Computed values

hexagonal ZnNaN in #187 was studied in r2SCAN, where its cell volume equals 41.16 Å³ and its number of formula units Z equals 1.